Simulation summary

| crystal | space group | functional | result |
|---|---|---|---|
| Sn6SiO8 | F-43m | rVV10 | unit cell volume (60 atoms) 1143 Å³ |
| Hg3Cd2Te5 | I-4m2 | PET-OMat-S (machine-learned potential) | cell volume 735.5 Å³; number of formula units Z 2; volume per atom 36.77 Å³ |
| AlNiFe2 | P4_2/mmc | PBE | unit cell volume 94.16 Å³; number of atoms in the cell 8 |
| Li3Ni2H7 | I4/mmm | r2SCAN | unit cell volume (24 atoms) 171.1 Å³ |